Simulation summary

According to r²SCAN0, trigonal Ba3YMg8(PO4)8 [#147] (remark: the magnetic order is undecided) has a total magnetic moment of 1.00 μB per formula unit.

According to r²SCANh, trigonal Cs3K(TeO3)2 [#150] has a total magnetic moment of 0.00 μB per formula unit.

According to r²SCAN, orthorhombic Nb3SnH [#40] has a total magnetic moment of 0.00 μB per formula unit.

At the r²SCAN level, LaFe2Sn2 [I4/mmm] (remark: another spin order may be lower) shows a total magnetic moment of 5.63 μB per formula unit.